| Crystal | Symmetry | Theory | Result |
|---|---|---|---|
| monoclinic NaLiVBr6 | C2 | r2SCAN+U+rVV10 | c-axis hole mass mh,c 1.5 m_0; b-axis hole effective mass 1.9 m_0; effective hole mass mh along the reciprocal axis a* 3.2 m_0 |
| trigonal Nb2SeS3 | P3m1 | r2SCAN+rVV10 | hydrostatic bulk modulus 36.7 GPa |